We ran r2SCAN + spin-orbit coupling on electron carriers in Ba2P2TeO9 [P-1] and found that its Seebeck coefficient at 900 K (doping 1e+18 per cm³) is -689 μV/K, its Seebeck coefficient at 900 K (doping 1e+19 per cm³) is -491 μV/K, its Seebeck coefficient at 900 K (doping 1e+20 per cm³) is -292 μV/K and its Seebeck coefficient at 900 K (doping 1e+21 per cm³) is -86 μV/K.
When mobile holes (h⁺) in Ti9SnO20 [C2/m] is calculated with HSE06 + spin-orbit coupling, the Seebeck coefficient at 900 K (doping 1e+18 per cm³) is 706 μV/K, the Seebeck coefficient at 900 K (doping 1e+19 per cm³) is 508 μV/K, the Seebeck coefficient at 900 K (doping 1e+20 per cm³) is 311 μV/K and the Seebeck coefficient at 900 K (doping 1e+21 per cm³) is 127 μV/K.
We ran r2SCAN + spin-orbit coupling on electron carriers in BaMgTe2O7 [Ama2] and found that its Seebeck coefficient at 900 K (doping 1e+18 per cm³) is -679 μV/K, its Seebeck coefficient at 900 K (doping 1e+19 per cm³) is -481 μV/K, its Seebeck coefficient at 900 K (doping 1e+20 per cm³) is -282 μV/K and its Seebeck coefficient at 900 K (doping 1e+21 per cm³) is -88 μV/K.
When electron carriers in K2S3 [Cmc2_1] is calculated with HSE06 + spin-orbit coupling, the Seebeck coefficient at 900 K (doping 1e+18 per cm³) is -635 μV/K, the Seebeck coefficient at 900 K (doping 1e+19 per cm³) is -437 μV/K, the Seebeck coefficient at 900 K (doping 1e+20 per cm³) is -244 μV/K and the Seebeck coefficient at 900 K (doping 1e+21 per cm³) is -78 μV/K.
We ran r2SCAN + spin-orbit coupling on electron carriers in LaNb7O12 [P2_1/c] (remark: The undoped crystal's own electrons and holes change the coefficient by 10 μV/K or more up to 10¹⁹ per cm³ at 600 K and up to 10²⁰ at 900 K, and the second set's often at heavier doping and lower temperature too. Those values hang on the gap, and on giving electrons and holes the same relaxation time. r2SCAN usually makes a gap too narrow. In the DFT code and without spin-orbit coupling, HSE06 gives these bands a gap of 1.21 eV) and found that its Seebeck coefficient at 900 K (doping 1e+18 per cm³) is -4 μV/K, its Seebeck coefficient at 900 K (doping 1e+19 per cm³) is -110 μV/K, its Seebeck coefficient at 900 K (doping 1e+20 per cm³) is -288 μV/K and its Seebeck coefficient at 900 K (doping 1e+21 per cm³) is -113 μV/K.
When electron carriers in SrMg2WN4 [Pmn2_1] is calculated with HSE06 + spin-orbit coupling, the Seebeck coefficient at 900 K (doping 1e+18 per cm³) is -619 μV/K, the Seebeck coefficient at 900 K (doping 1e+19 per cm³) is -421 μV/K, the Seebeck coefficient at 900 K (doping 1e+20 per cm³) is -228 μV/K and the Seebeck coefficient at 900 K (doping 1e+21 per cm³) is -74 μV/K.
We ran r2SCAN + spin-orbit coupling on electrons in Sr2AgBi [Fm-3m] (remark: The undoped crystal's own electrons and holes change the coefficient by 10 μV/K or more up to 10¹⁹ per cm³ at 300 K, up to 10²⁰ at 600 K and up to 10²⁰ at 900 K, and the second set's often at heavier doping and lower temperature too. Those values hang on the gap, and on giving electrons and holes the same relaxation time. r2SCAN usually makes a gap too narrow. HSE06 gives these bands a gap of 0.04 eV) and found that its Seebeck coefficient at 900 K (doping 1e+18 per cm³) is -29 μV/K, its Seebeck coefficient at 900 K (doping 1e+19 per cm³) is -42 μV/K, its Seebeck coefficient at 900 K (doping 1e+20 per cm³) is -138 μV/K and its Seebeck coefficient at 900 K (doping 1e+21 per cm³) is -125 μV/K.
When electron carriers in ScAl(BO3)2 [R-3] is calculated with HSE06 + spin-orbit coupling, the Seebeck coefficient at 900 K (doping 1e+18 per cm³) is -849 μV/K, the Seebeck coefficient at 900 K (doping 1e+19 per cm³) is -651 μV/K, the Seebeck coefficient at 900 K (doping 1e+20 per cm³) is -453 μV/K and the Seebeck coefficient at 900 K (doping 1e+21 per cm³) is -256 μV/K.
We ran r2SCAN + spin-orbit coupling on electron carriers in CaMg2Ga2N4 [Cm] and found that its Seebeck coefficient at 900 K (doping 1e+18 per cm³) is -449 μV/K, its Seebeck coefficient at 900 K (doping 1e+19 per cm³) is -256 μV/K and its Seebeck coefficient at 900 K (doping 1e+20 per cm³) is -98 μV/K.
We ran r2SCAN + spin-orbit coupling on electron carriers in Li4MoO5 [P-1] and found that its Seebeck coefficient at 900 K (doping 1e+18 per cm³) is -824 μV/K, its Seebeck coefficient at 900 K (doping 1e+19 per cm³) is -625 μV/K, its Seebeck coefficient at 900 K (doping 1e+20 per cm³) is -427 μV/K and its Seebeck coefficient at 900 K (doping 1e+21 per cm³) is -228 μV/K.
When mobile holes (h⁺) in Ag2ZnSiTe4 [I-42m] is calculated with HSE06 + spin-orbit coupling, the Seebeck coefficient at 900 K (doping 1e+18 per cm³) is 457 μV/K, the Seebeck coefficient at 900 K (doping 1e+19 per cm³) is 414 μV/K, the Seebeck coefficient at 900 K (doping 1e+20 per cm³) is 244 μV/K and the Seebeck coefficient at 900 K (doping 1e+21 per cm³) is 114 μV/K.
When electron carriers in ilmenite-type CaSnO3 is calculated with HSE06 + spin-orbit coupling, the Seebeck coefficient at 900 K (doping 1e+18 per cm³) is -515 μV/K, the Seebeck coefficient at 900 K (doping 1e+19 per cm³) is -319 μV/K and the Seebeck coefficient at 900 K (doping 1e+20 per cm³) is -141 μV/K.
We ran HSE06 + spin-orbit coupling on electron carriers in Cu2ZnSnSe3S [P1] and found that its Seebeck coefficient at 900 K (doping 1e+18 per cm³) is -393 μV/K, its Seebeck coefficient at 900 K (doping 1e+19 per cm³) is -223 μV/K and its Seebeck coefficient at 900 K (doping 1e+20 per cm³) is -129 μV/K.
We ran r2SCAN + spin-orbit coupling on holes in TiS3 [Cmcm] (remark: The undoped crystal's own electrons and holes change the coefficient by 10 μV/K or more up to 10¹⁹ per cm³ at 600 K and up to 10¹⁹ at 900 K, and the second set's often at heavier doping and lower temperature too. Those values hang on the gap, and on giving electrons and holes the same relaxation time. r2SCAN usually makes a gap too narrow. HSE06 gives these bands a gap of 1.00 eV) and found that its Seebeck coefficient at 900 K (doping 1e+18 per cm³) is 38 μV/K, its Seebeck coefficient at 900 K (doping 1e+19 per cm³) is 160 μV/K, its Seebeck coefficient at 900 K (doping 1e+20 per cm³) is 250 μV/K and its Seebeck coefficient at 900 K (doping 1e+21 per cm³) is 124 μV/K.
When holes in RbSH [P21/m] is calculated with r2SCAN + spin-orbit coupling, the Seebeck coefficient at 900 K (doping 1e+18 per cm³) is 796 μV/K, the Seebeck coefficient at 900 K (doping 1e+19 per cm³) is 598 μV/K, the Seebeck coefficient at 900 K (doping 1e+20 per cm³) is 402 μV/K and the Seebeck coefficient at 900 K (doping 1e+21 per cm³) is 217 μV/K.
We ran HSE06 + spin-orbit coupling on electrons in ThRhSb [F-43m] and found that its Seebeck coefficient at 900 K (doping 1e+18 per cm³) is -673 μV/K, its Seebeck coefficient at 900 K (doping 1e+19 per cm³) is -497 μV/K, its Seebeck coefficient at 900 K (doping 1e+20 per cm³) is -303 μV/K and its Seebeck coefficient at 900 K (doping 1e+21 per cm³) is -136 μV/K.